Ni3Si4 (space group C2/m), (010) surface, 3.6 Å film
functional: AM05
work function: 4.6 eV

half-Heusler GdPtSb, (100) facet, terminated by half a layer of Pt, with GdSb beneath
functional: r2SCAN
work function: 3.7 eV